Simulation summary

Task: estimate the r²SCAN result for CrRu3 (space group P63/mmc).
Answer: electronic density of states at the Fermi level N(E_F) 0.76 per eV per atom

Q: What does r²SCAN give for SnV6Sb (space group Pm-3, cubic)?
A: The electronic density of states at the Fermi level N(E_F) is 0.87 per eV per atom.

Q: What does r²SCAN+rVV10 give for Y8GeAs3Te3 (space group R-3m, rhombohedral)?
A: The electronic density of states at the Fermi level N(E_F) is 0.41 per eV per atom.

Task: estimate the r²SCAN+rVV10 result for Sn5SrTe7 (space group Cmcm, orthorhombic).
Answer: electronic density of states at the Fermi level N(E_F) 0.48 per eV per atom

Q: What does r²SCAN give for Pt5CoSc6 (space group Cmmm, orthorhombic)?
A: The electronic density of states at the Fermi level N(E_F) is 0.43 per eV per atom.

Task: estimate the r²SCAN result for AuCuYGe2 (space group I-4m2, tetragonal).
Answer: electronic density of states at the Fermi level N(E_F) 0.20 per eV per atom

Q: What does r²SCAN give for Ga4RuNi3 (space group P4/mmm, tetragonal)?
A: The electronic density of states at the Fermi level N(E_F) is 0.37 per eV per atom.

Q: What does r²SCAN+rVV10 give for PtPdBaSb2 (space group I4/mmm, tetragonal)?
A: The electronic density of states at the Fermi level N(E_F) is 0.36 per eV per atom.

Task: estimate the r²SCAN result for CuAuO2 (space group P63/mmc).
Answer: electronic density of states at the Fermi level N(E_F) 0.30 per eV per atom

Task: estimate the r²SCAN result for orthorhombic heptachromium tricarbide.
Answer: electronic density of states at the Fermi level N(E_F) 0.66 per eV per atom

Task: estimate the r²SCAN+rVV10 result for Au2PuCsSb2 (space group P-3m1, trigonal).
Answer: electronic density of states at the Fermi level N(E_F) 0.073 per eV per atom

Task: estimate the r²SCAN result for Zr3Ni2IrZn3 (space group P-62m).
Answer: electronic density of states at the Fermi level N(E_F) 0.64 per eV per atom